{"formula": "Li₂S₃Te", "sg": "Cc, monoclinic", "xc": "GGA-PBEsol", "cell volume [Å³]": 456.4, "number of formula units Z": 4}
{"formula": "Al₃CrSc₃Si₂", "sg": "P-62m, hexagonal", "xc": "r²SCAN", "cell volume [Å³]": 155.2, "number of atoms in the cell": 9, "volume per atom [Å³]": 17.24}
{"formula": "L12 Pt₃Sn", "sg": "Pm-3m, cubic", "xc": "LDA", "cell volume (4 atoms) [Å³]": 63.44, "volume per atom [Å³]": 15.86}
{"formula": "C₄TaTi₃", "sg": "Pm-3m, cubic", "xc": "r2SCAN+SOC", "cell volume (8 atoms) [Å³]": 83.16}